| Compound | Space group | Case | Theory | Remark | Result |
|---|---|---|---|---|---|
| FeO6Pm3 | Cmc21, no. 36 | - | r2SCAN+U | 4f levels left out | energy above the ground-state hull 9 meV per atom; density 6.65 g/cm³; total magnetic moment without the 4f contribution 5 μB per formula unit |
| BaSrS6 | C2 | 1 + 1 superlattice | PBEsol | - | formation enthalpy -1.09 eV per atom |